First-principles data

Within HSE06, HTeSe₂ (C2/m, No. 12) is found to have a calculated band gap with SOC of 0.00 eV.

Ti₅Ni₄Zn (P4/mmm, No. 123) was studied in r²SCAN, where its number of electrons in occupied 3d states per Ti atom equals 3.0, its centre of gravity of the occupied Ti 3d states with respect to the Fermi energy equals -2.06 eV, its number of electrons in occupied 3d states per Ni atom equals 8.8, its centre of gravity of the occupied Ni 3d states with respect to the Fermi energy equals -2.52 eV, its number of electrons in occupied 3d states per Zn atom equals 9.9 and its centre of gravity of the occupied Zn 3d states with respect to the Fermi energy equals -7.22 eV.

Within HSE03, Mo₂Co₅Rh (Amm2, No. 38) (+3% biaxial strain in the (010) plane, other dimensions held) is found to have a magnetic moment per atom of 1.02 Bohr magnetons per atom.

Within r²SCAN, PdTiMoO6 (C2/c) is found to have a magnetic moment per atom of 0.00 Bohr magnetons per atom.

Within MACE-MPA-0 (machine-learned potential), Pd₂InAl (P4/mmm, No. 123) is found to have a frequency of the lowest Γ-point optical mode (negative values denote imaginary frequencies) of 74.67 cm⁻¹.

La₂ScIn (I4/mmm, No. 139) was studied in r²SCAN, where its interband ε2 at 0.5 eV equals 72, its interband ε2 at 0.75 eV equals 45, its interband ε2 at 1 eV equals 37, its interband ε2 at 1.25 eV equals 30, its interband ε2 at 1.5 eV equals 30 and its interband ε2 at 2 eV equals 26.

Lu on Hf's site next to Mg on Hf's site in monoclinic HfO2 (P21/c) was studied in HSE06 (remark: the host may rearrange around Lu_Hf–Mg_Hf(+2); the host may rearrange around Mg_Hf(+1)), where its pairing energy ((Lu_Hf-Mg_Hf)•• from Lu_Hf• + Mg_Hf•, positive = bound) equals 0.57 eV.

C₁₂H₂₄Br₈Fe₂N₂₄Zn (P3̄, No. 147) was studied in r2SCAN+rVV10, where its number of electrons in occupied 2p states per N atom equals 3.2, its occupied N 2p band center relative to the valence band maximum equals -4.60 eV, its number of electrons in occupied 1s states per H atom equals 0.7, its occupied H 1s band center relative to the valence band maximum equals -5.62 eV, its number of electrons in occupied 4p states per Br atom equals 5.5 and its occupied Br 4p band center relative to the valence band maximum equals -1.17 eV.

Within r2SCAN+rVV10 with HSE06 band edges, interstitial Se in TlCuThSe₃ (Cmcm, No. 63) (remark: further charges may be stable) is found to have a zero-phonon line for hole capture in charge state -2 of 1.58 eV, a lattice reorganization energy λ (h⁺ capture, initial q = -2) of 0.70 eV, a luminescence band maximum for radiative capture of a hole by the defect with charge -2 of 0.89 eV and a PL band width W(300 K) for hole capture by the -2 state of 0.45 eV.

RbKTi₄(PO₄)₆ (R3̄, No. 148) was studied in r²SCAN, where its formation energy from the elements equals -2.79 eV atom⁻¹.

Within r2SCAN+U, K₃Zn₂NiF₉ (P3̄m1, No. 164) is found to have an electron density-of-states effective mass of 12 mₑ, a CB effective density of states at room temperature of 1e+21 cm⁻³, an energy difference from the first conduction band to the next with the same spin of 0.00 eV, a hole effective mass mh* of 1.2 mₑ, an effective hole mass for density of states calculations of 2.6 mₑ and a NV (300 K) of 1.1e+20 cm⁻³.

TaPd₆In (P4/mmm, No. 123) was studied in r²SCAN, where its V/N equals 15.6 Å3/atom.

Within HSE06 with spin–orbit coupling, electrons in CuInGeSe4 (I-4) is found to have a largest ratio of power factor to scattering time at room temperature of 4.4 ×10¹⁰ W/(m K² s), a largest ratio of power factor to scattering time at 600 K of 16 ×10¹⁰ W/(m K² s) and a largest ratio of power factor to scattering time at 900 K of 29 ×10¹⁰ W/(m K² s).

Within MEAM (force field), Pt₅Al (P4/mmm, No. 123) is found to have a stiffness matrix element C44 of 80.22 GPa, a ν_VRH of 0.386, a polycrystalline longitudinal sound velocity of 4.366 km s⁻¹, a transverse sound velocity vt of the polycrystalline aggregate of 1.883 km s⁻¹ and a Debye characteristic temperature from elastic data of 257.9 K.

Within r²SCAN, Zr₄BiSbP₂ (P6̄m2, No. 187) is found to have a ratio of absorption cross-section to particle volume for a small sphere suspended in water at wavelengths of 400 to 700 nm of 12 μm²/μm³ and a ratio of absorption cross-section to particle volume for a small sphere suspended in water at wavelengths of 700 to 1350 nm of 5.7 μm²/μm³.

V₂GaC (R3̄m, No. 166) was studied in HSE06, where its frequency of the lowest Γ-point optical mode (negative values denote imaginary frequencies) equals 129.9 cm⁻¹.

Within HSE06, elpasolite K₂NaInF₆ is found to have a calculated electronic band gap of 7.64 eV.

CaMn4O8 (C2/m) was studied in r2SCAN+U, where its NV (300 K) equals 5.2e+19 cm⁻³, its energy separation to the next valence band of the same spin equals 0.01 eV and its separation of the valence-band edges of the two spin channels equals 1.53 eV.

CaFeO₂Cl (C2/m, No. 12) was studied in r2SCAN+U and HSE06, where its εs equals 9.5.

Within r2SCAN+rVV10, F-43m YNiSb(110) on F-43m ZnTe(110) is found to have a separation work of 1.58 J/m^2, a closest atomic contact across the interface of 2.64 angstrom and an interfacial dipole energy of -0.284 eV.

delafossite CuAlO₂ (R3̄m, No. 166) (-3% biaxial strain in the (11-20) plane) was studied in HSE06+BSE, where its lowest direct exciton binding energy equals 0.502 eV, its photon energy of the first optically allowed exciton resonance equals 3.410 eV and its 589 nm refractive index with excitonic contributions included equals 2.537.

ilmenite-type MgGeO₃ (R3̄, No. 148) was studied in r2SCAN, without spin-orbit coupling, over all directions, where its electron band mass equals 0.37 mₑ.

The (10-1) surface of TiW (P21/m) (ending in Ti2W over TiW2) was studied in r²SCAN, where its direction-averaged surface stress (tensile positive) equals 1.7 N/m.

SrCaCu₂O₄ (I4/mmm, No. 139) was studied in r2SCAN+U, where its number of electrons in occupied 3d states per Cu atom equals 9.2, its occupied Cu 3d band center relative to the valence band maximum equals -4.08 eV, its number of electrons in occupied 2p states per O atom equals 5.3 and its occupied O 2p band center relative to the valence band maximum equals -2.42 eV.

Electron transport in BaSb (P6̄2m, No. 189) was studied in r2SCAN with spin–orbit coupling (remark: The undoped crystal's own electrons and holes change the coefficient by 10 μV/K or more up to 10¹⁹ per cm³ at 600 K and up to 10¹⁹ at 900 K, and the second set's often at heavier doping and lower temperature too. Those values hang on the gap, and on giving electrons and holes the same relaxation time. r2SCAN usually makes a gap too narrow. HSE06 gives these bands a gap of 0.50 eV), where its largest ratio of power factor to scattering time at room temperature equals 18 ×10¹⁰ W/(m K² s), its largest ratio of power factor to scattering time at 600 K equals 46 ×10¹⁰ W/(m K² s) and its largest ratio of power factor to scattering time at 900 K equals 77 ×10¹⁰ W/(m K² s).

the tetragonal ZnF₂(100)/cubic SrS(100) interface was studied in r2SCAN+rVV10, where its separation work equals 0.602 J/m^2, its closest atomic contact across the interface equals 2.36 angstrom and its interfacial dipole energy equals 2.09 eV.

Within r²SCAN, Mg₆Ga₃Sn (P2₁/c, No. 14) is found to have a N(EF) of 0.24 per eV per atom.

AuZn₃ (Pmmn, No. 59) was studied in r²SCAN, where its interband ε2 at 0.5 eV equals 78, its interband ε2 at 0.75 eV equals 38, its interband ε2 at 1 eV equals 20, its interband ε2 at 1.25 eV equals 14, its interband ε2 at 1.5 eV equals 13 and its interband ε2 at 2 eV equals 24.

As measured, ZnAs2O4 (P21/c) has a refractive index of 1.98 (leiteite, single crystal, at 589 nm, greatest principal value). Within HSE06, leiteite ZnAs₂O₄ is found to have an electronic dielectric constant of 3.65, a refractive index n of 1.91, a linear birefringence of 0.114, a below-bandgap Fresnel reflectance of 0.098 and an electronic polarizability volume of 11.1 Å³ per formula unit.

HgCd₃S₄ (P4̄3m, No. 215) was studied in r2SCAN with spin–orbit coupling (remark: The undoped crystal's own electrons and holes change the coefficient by 10 μV/K or more up to 10¹⁸ per cm³ at 900 K, and the second set's often at heavier doping and lower temperature too. Those values hang on the gap, and on giving electrons and holes the same relaxation time. r2SCAN usually makes a gap too narrow. HSE06 gives these bands a gap of 1.65 eV), where its S (undoped, 600 K) equals -614 μV/K and its S (undoped, 900 K) equals -381 μV/K.

C2H16N2Na4O16P4Zn (P-1) was studied in r2SCAN+rVV10, where its effective hole mass 2° away from the [11̄0] direction equals 7.8 mₑ and its effective hole mass 5° away from the [110] direction equals 13 mₑ.

Within r²SCAN, ScZr₃F₁₅ (R3̄c, No. 167) (at 600 K) is found to have a cubic force at classical thermal amplitudes (% of harmonic) of 22, a percent of heat-carrying phonon scattering due to four-phonon processes of 24 and a Wigner coherence term as a percentage of total κL of 53.